C10H12INO6S in P1 was studied in r2SCAN+rVV10, where its mean Bader charge on carbon atoms equals 0.19 e, its mean Bader charge on hydrogen atoms equals 0.12 e, its mean Bader charge on oxygen atoms equals -1.23 e, its mean Bader charge on nitrogen atoms equals -1.43 e, its mean Bader charge on sulfur atoms equals 3.23 e and its mean Bader charge on iodine atoms equals 2.30 e.
Within r2SCAN+rVV10, Mo2 S1 Te3 in P3m1 is found to have a mean Bader charge on molybdenum atoms of 0.83 e, a mean Bader charge on tellurium atoms of -0.30 e and a mean Bader charge on sulfur atoms of -0.76 e.
La2 S1 Te2 in Cmc21 was studied in r2SCAN+rVV10, where its mean Bader charge on lanthanum atoms equals 1.81 e, its mean Bader charge on tellurium atoms equals -1.18 e and its mean Bader charge on sulfur atoms equals -1.26 e.
Co2V2O7 in P21/c was studied in r2SCAN+U, where its mean Bader charge on cobalt atoms equals 1.50 e, its mean Bader charge on vanadium atoms equals 2.28 e and its mean Bader charge on oxygen atoms equals -1.08 e.
C26H40FeN2O2 in P-1 was studied in r2SCAN+rVV10, where its mean Bader charge on nitrogen atoms equals -1.29 e, its mean Bader charge on hydrogen atoms equals 0.03 e, its mean Bader charge on iron atoms equals 0.82 e, its mean Bader charge on carbon atoms equals 0.12 e and its mean Bader charge on oxygen atoms equals -1.25 e.
Ag2 Ce1 F8 Sr1 in Pmmm was studied in DFT (r2SCAN), where its mean Bader charge on silver atoms equals 0.85 e, its mean Bader charge on strontium atoms equals 1.73 e, its mean Bader charge on cerium atoms equals 2.63 e and its mean Bader charge on fluorine atoms equals -0.76 e.
Within DFT (r2SCAN), Au1 I5 K2 O15 in Cmc21 is found to have a mean Bader charge on potassium atoms of 0.90 e, a mean Bader charge on gold atoms of 1.27 e, a mean Bader charge on iodine atoms of 2.69 e and a mean Bader charge on oxygen atoms of -1.10 e.
Within DFT (r2SCAN), Al2 Ca3 Sn3 in Pnma is found to have a mean Bader charge on calcium atoms of 1.37 e, a mean Bader charge on aluminum atoms of 0.85 e and a mean Bader charge on tin atoms of -1.93 e.
La1 Ru1 Sc2 in P4/mmm was studied in DFT (r2SCAN), where its mean Bader charge on lanthanum atoms equals -0.24 e, its mean Bader charge on scandium atoms equals 1.27 e and its mean Bader charge on ruthenium atoms equals -2.30 e.
Within DFT (r2SCAN), Ba1 H8 Mg2 Mn1 in P-3m1 is found to have a mean Bader charge on barium atoms of 1.49 e, a mean Bader charge on magnesium atoms of 1.68 e, a mean Bader charge on manganese atoms of 0.43 e and a mean Bader charge on hydrogen atoms of -0.66 e.
Within DFT (r2SCAN), Al1 Au1 Ce1 in Pnma is found to have a mean Bader charge on cerium atoms of 1.44 e, a mean Bader charge on gold atoms of -2.43 e and a mean Bader charge on aluminum atoms of 0.99 e.
As1 In2 Pt8 in P4/mmm was studied in DFT (r2SCAN), where its mean Bader charge on platinum atoms equals -0.35 e, its mean Bader charge on indium atoms equals 1.17 e and its mean Bader charge on arsenic atoms equals 0.44 e.
Ga2 Mg1 Mn1 in P4/mmm was studied in DFT (r2SCAN), where its mean Bader charge on magnesium atoms equals 1.57 e, its mean Bader charge on manganese atoms equals 0.17 e and its mean Bader charge on gallium atoms equals -0.87 e.
Within DFT (r2SCAN), Ag2 Au1 Ca2 in C2/m is found to have a mean Bader charge on calcium atoms of 1.40 e, a mean Bader charge on silver atoms of -0.81 e and a mean Bader charge on gold atoms of -1.16 e.
Co2 In3 Y2 in C2/m was studied in DFT (r2SCAN), where its mean Bader charge on yttrium atoms equals 1.56 e, its mean Bader charge on cobalt atoms equals -0.82 e and its mean Bader charge on indium atoms equals -0.49 e.
Na1 Nd2 O6 Ru1 in P21/c was studied in DFT (r2SCAN), where its mean Bader charge on sodium atoms equals 0.86 e, its mean Bader charge on neodymium atoms equals 2.22 e, its mean Bader charge on ruthenium atoms equals 2.10 e and its mean Bader charge on oxygen atoms equals -1.23 e.
Within DFT (r2SCAN), Ba2 Sr1 Zn2 in P4/mbm is found to have a mean Bader charge on barium atoms of 0.99 e, a mean Bader charge on strontium atoms of 0.79 e and a mean Bader charge on zinc atoms of -1.38 e.
Within DFT (r2SCAN), Ge3 Ni5 Sr1 in Cmcm is found to have a mean Bader charge on strontium atoms of 1.39 e, a mean Bader charge on nickel atoms of -0.18 e and a mean Bader charge on germanium atoms of -0.16 e.
Ba3 Bi2 F1 in Cmcm was studied in r2SCAN+rVV10, where its mean Bader charge on barium atoms equals 1.32 e, its mean Bader charge on bismuth atoms equals -1.53 e and its mean Bader charge on fluorine atoms equals -0.88 e.
SrMgSn6 in Amm2 was studied in DFT (r2SCAN), where its mean Bader charge on strontium atoms equals 1.36 e, its mean Bader charge on magnesium atoms equals 1.41 e and its mean Bader charge on tin atoms equals -0.46 e.
Ce3 Na5 Se8 in R-3m was studied in r2SCAN+rVV10, where its mean Bader charge on sodium atoms equals 0.86 e, its mean Bader charge on cerium atoms equals 1.86 e and its mean Bader charge on selenium atoms equals -1.23 e.
Within DFT (r2SCAN), Co1 La2 Mg4 Rh1 in Amm2 is found to have a mean Bader charge on lanthanum atoms of 1.06 e, a mean Bader charge on magnesium atoms of 0.98 e, a mean Bader charge on cobalt atoms of -2.78 e and a mean Bader charge on rhodium atoms of -3.26 e.
Within DFT (r2SCAN), Y3NS3 in P21/c is found to have a mean Bader charge on yttrium atoms of 2.03 e, a mean Bader charge on nitrogen atoms of -1.83 e and a mean Bader charge on sulfur atoms of -1.42 e.
Within r2SCAN+rVV10, Li2 Np1 Te4 Tl2 in C2/m is found to have a mean Bader charge on lithium atoms of 0.87 e, a mean Bader charge on thallium atoms of 0.50 e, a mean Bader charge on neptunium atoms of 1.69 e and a mean Bader charge on tellurium atoms of -1.11 e.
Within r2SCAN+rVV10, Cs2KScSb2 in Ibam is found to have a mean Bader charge on cesium atoms of 0.70 e, a mean Bader charge on potassium atoms of 0.72 e, a mean Bader charge on scandium atoms of 1.56 e and a mean Bader charge on antimony atoms of -1.84 e.
Cu1 S6 Ti3 in R-3 was studied in DFT (r2SCAN), where its mean Bader charge on copper atoms equals 0.69 e, its mean Bader charge on titanium atoms equals 1.80 e and its mean Bader charge on sulfur atoms equals -1.01 e.
Ag1 Fe4 Ta1 in F-43m was studied in DFT (r2SCAN), where its mean Bader charge on tantalum atoms equals 1.06 e, its mean Bader charge on iron atoms equals -0.16 e and its mean Bader charge on silver atoms equals -0.43 e.
Within r2SCAN+rVV10, Rb2CuFeSe4 in Fddd is found to have a mean Bader charge on rubidium atoms of 0.80 e, a mean Bader charge on copper atoms of 0.45 e, a mean Bader charge on iron atoms of 0.89 e and a mean Bader charge on selenium atoms of -0.74 e.
kappa-phase Hf9Mo4Ge was studied in DFT (r2SCAN), where its mean Bader charge on hafnium atoms equals 0.85 e, its mean Bader charge on molybdenum atoms equals -1.36 e and its mean Bader charge on germanium atoms equals -2.18 e.
Within DFT (r2SCAN), CrMnP in Pnma is found to have a mean Bader charge on chromium atoms of 0.90 e, a mean Bader charge on manganese atoms of 0.36 e and a mean Bader charge on phosphorus atoms of -1.26 e.
Within DFT (r2SCAN), KPbVO4 in Pnma is found to have a mean Bader charge on potassium atoms of 0.86 e, a mean Bader charge on lead atoms of 1.47 e, a mean Bader charge on vanadium atoms of 2.21 e and a mean Bader charge on oxygen atoms of -1.14 e.
Within r2SCAN+U+rVV10, Cr1 F6 H8 N2 in P-3m1 is found to have a mean Bader charge on nitrogen atoms of -1.13 e, a mean Bader charge on hydrogen atoms of 0.51 e, a mean Bader charge on chromium atoms of 2.33 e and a mean Bader charge on fluorine atoms of -0.69 e.